DFT results

formula & space group & method & free-carrier plasma frequency [eV] & vF,rms [×10⁵ m/s] & interconnect figure of merit ρλ [×10⁻¹⁶ Ω m²] & minimum plasma frequency [eV] & ωp,max [eV] & resistivity scaling figure of merit ρλ for the best axis [×10⁻¹⁶ Ω m²] \\
\hline
YAu2Ga2 & I4/mmm & r²SCAN & 6.00 & 7.98 & 11.6 & 4.86 & 6.50 & 10.0 \\
BaC8 & Fddd & r²SCAN & 4.44 & 7.01 & 19.0 & 1.44 & 5.35 & 13.4 \\
SrMg2Pd2 & I4/mmm & r²SCAN & 4.75 & 6.52 & 15.6 & 4.49 & 4.88 & 14.8 \\
CuSbAsTe & R-3m & r2SCAN+rVV10 & 2.94 & 4.89 & 28.7 & 1.43 & 3.45 & 20.9 \\